At the HSEsol level, At1 Cd26 Cu1 Se26 (F-43m) shows a net magnetisation of 0.00 μB per formula unit. At the DFT (r2SCAN) level, BaSr8Au4 (C2/m) shows a net magnetisation of 0.43 μB per formula unit.